DFT results

Calculations on Al6Sb5P in Cm, monoclinic with GGA-PBE yield a volume of the unit cell (24 atoms) of 682.4 Å³.
With r2SCAN meta-GGA, we obtain for YSc3S4 in Pm-3m, cubic a unit cell volume of 149.8 Å³ and a number of atoms in the cell of 8.
With AM05, we obtain for hexagonal niobium diboride a unit cell volume of 27.19 Å³ and a number of formula units Z of 1.
With HISS, we obtain for CoB in Pnma a cell volume V of 58.17 Å³ and a number of atoms in the cell of 8.
Calculations on Ba4SnZr5O15 in Cmmm, orthorhombic with GGA-PBE yield a volume of the unit cell (Z = 2) of 749.7 Å³ and a volume per atom of 14.99 Å³.
With r²SCAN+rVV10, we obtain for aluminum monotelluride (AlTe) in R-3m, rhombohedral a unit cell volume (hexagonal axes, 12 atoms) of 376.3 Å³.
With r2SCAN meta-GGA, we obtain for La3Ir2B2N3 in I4/mmm, tetragonal a cell volume V of 302.6 Å³ and a number of atoms in the cell of 20.
Calculations on YAl2N3 in P-3m1, trigonal with GGA-PBEsol yield a volume of the unit cell of 61.65 Å³ and a number of atoms in the cell of 6.
With PET-OMAD-S (machine-learned potential), we obtain for Mg3Hf5Zr in Cm a unit cell volume of 398.1 Å³, a number of formula units Z of 2 and a volume per atom of 22.12 Å³.
With r2SCAN meta-GGA, we obtain for Rb2SCl6 in Fm-3m, cubic a volume of the conventional unit cell of 985.5 Å³ and a number of atoms in the cell of 36.
Calculations on rock-salt magnesium telluride with r2SCAN meta-GGA yield a unit cell volume of 210.1 Å³, a number of formula units Z of 4 and a volume per atom of 26.26 Å³.
Calculations on copper(I) dicyanamide (CuC2N3) in Cmcm, orthorhombic with vdW-DF3-opt1 (remark: doubtful: it relaxed to a cell whose proportions differ from the given one's by over 8%) yield a volume of the conventional unit cell (Z = 4) of 304.5 Å³ and a volume per atom of 12.69 Å³.